Simulation summary

K5CuSb2 (space group R-3m) was studied in r2SCAN+rVV10, where its electrons per atom (filled shells, K 3p) equals 6.0, its band centre from the valence band top (filled shells, K 3p) equals -14.97 eV, its electrons per atom (filled shells, Cu 3d) equals 9.8, its band centre from the valence band top (filled shells, Cu 3d) equals -1.96 eV, its electrons per atom (filled shells, Sb 5s) equals 1.7 and its band centre from the valence band top (filled shells, Sb 5s) equals -8.02 eV.

hexagonal NaGaSiO4 (space group P63, #173) was studied in DFT (r2SCAN), where its electrons per atom (filled shells, Ga 4s) equals 0.5, its band centre from the valence band top (filled shells, Ga 4s) equals -5.94 eV, its electrons per atom (filled shells, Ga 4p) equals 0.8, its band centre from the valence band top (filled shells, Ga 4p) equals -3.45 eV, its electrons per atom (filled shells, Si 3p) equals 0.9 and its band centre from the valence band top (filled shells, Si 3p) equals -3.55 eV.

monoclinic C4H12N2O10P2V2 (space group P21/c, #14) was studied in r2SCAN+U+rVV10, where its electrons per atom (filled shells, N 2p) equals 3.4, its band centre from the valence band top (filled shells, N 2p) equals -8.35 eV, its electrons per atom (filled shells, H 1s) equals 0.6, its band centre from the valence band top (filled shells, H 1s) equals -6.99 eV, its electrons per atom (filled shells, V 3d) equals 3.0 and its band centre from the valence band top (filled shells, V 3d) equals -3.51 eV.

Within DFT (r2SCAN), Heusler Ni2MnGe (space group Fm-3m) is found to have an electrons per atom (filled shells, Ge 4p) of 3.4 and a band centre from the Fermi level (filled shells, Ge 4p) of -4.75 eV.

Within r2SCAN+rVV10, Nd2(C2O4)3·6H2O (space group P-1) is found to have an electrons per atom (filled shells, Nd 5d) of 1.1, a band centre from the valence band top (filled shells, Nd 5d) of -4.01 eV, an electrons per atom (filled shells, H 1s) of 0.4, a band centre from the valence band top (filled shells, H 1s) of -7.07 eV, an electrons per atom (filled shells, C 2p) of 1.9 and a band centre from the valence band top (filled shells, C 2p) of -6.43 eV.

Within r2SCAN+U, BiCuRuO5 (space group C2/c) is found to have an electrons per atom (filled shells, Ru 4d) of 5.6, a band centre from the valence band top (filled shells, Ru 4d) of -4.21 eV, an electrons per atom (filled shells, O 2p) of 4.9 and a band centre from the valence band top (filled shells, O 2p) of -3.93 eV.

Within DFT (r2SCAN), orthorhombic Sc6Fe2Rh (space group Immm, #71) is found to have an electrons per atom (filled shells, Sc 3d) of 1.9, a band centre from the Fermi level (filled shells, Sc 3d) of -1.52 eV, an electrons per atom (filled shells, Fe 3d) of 6.9, a band centre from the Fermi level (filled shells, Fe 3d) of -2.34 eV, an electrons per atom (filled shells, Rh 4d) of 8.4 and a band centre from the Fermi level (filled shells, Rh 4d) of -2.76 eV.

triclinic Sc(OH)I2·5H2O (space group P-1, #2) was studied in r2SCAN+rVV10, where its electrons per atom (filled shells, I 5p) equals 5.6 and its band centre from the valence band top (filled shells, I 5p) equals -0.89 eV.

C15H14InNOS (space group P-1) was studied in r2SCAN+rVV10, where its electrons per atom (filled shells, N 2p) equals 3.5, its band centre from the valence band top (filled shells, N 2p) equals -5.01 eV, its electrons per atom (filled shells, H 1s) equals 0.7, its band centre from the valence band top (filled shells, H 1s) equals -6.01 eV, its electrons per atom (filled shells, In 5s) equals 0.9 and its band centre from the valence band top (filled shells, In 5s) equals -4.78 eV.

tetragonal La2Pd3Sn4Ge (space group P-4m2, #115) was studied in DFT (r2SCAN), where its electrons per atom (filled shells, Sn 5s) equals 1.4, its band centre from the Fermi level (filled shells, Sn 5s) equals -7.69 eV, its electrons per atom (filled shells, Sn 5p) equals 2.7, its band centre from the Fermi level (filled shells, Sn 5p) equals -3.11 eV, its electrons per atom (filled shells, Ge 4s) equals 1.5 and its band centre from the Fermi level (filled shells, Ge 4s) equals -8.52 eV.

Within DFT (r2SCAN), orthorhombic PbTcO4Cl (space group Pmn21, #31) is found to have an electrons per atom (filled shells, Pb 6s) of 1.9, a band centre from the valence band top (filled shells, Pb 6s) of -5.23 eV, an electrons per atom (filled shells, Pb 6p) of 0.8, a band centre from the valence band top (filled shells, Pb 6p) of -2.62 eV, an electrons per atom (filled shells, Tc 4d) of 4.2 and a band centre from the valence band top (filled shells, Tc 4d) of -4.81 eV.

K2AlH4F (space group P4/mmm) was studied in DFT (r2SCAN), where its electrons per atom (filled shells, K 3p) equals 6.0, its band centre from the valence band top (filled shells, K 3p) equals -13.63 eV, its electrons per atom (filled shells, Al 3p) equals 1.6, its band centre from the valence band top (filled shells, Al 3p) equals -3.10 eV, its electrons per atom (filled shells, H 1s) equals 1.4 and its band centre from the valence band top (filled shells, H 1s) equals -2.16 eV.